Calculated properties

Calculations on monoclinic ZrSnO4 (#13) (temperature: 300) with derived from AMSET without the carriers' screening of phonons (r2SCAN's bands fitted to HSE06's, with spin-orbit coupling), and from the phonons' Boltzmann equation (r2SCAN) yield a peak n-type ZT at 900 K with the lattice thermal conductivity scaled from 300 K of 0.115.